When Ba2 Cu1 Ir1 O6 (I4/m) is calculated with MACE-MPA-0 (machine-learned potential), the unit cell volume is 281.1 Å³ and the number of formula units Z is 2. We ran HSE06+D3 on Pd1 S24 Sn11 (R-3) and found that its unit-cell volume (hexagonal axes) is 2312 Å³ and its number of formula units Z is 3.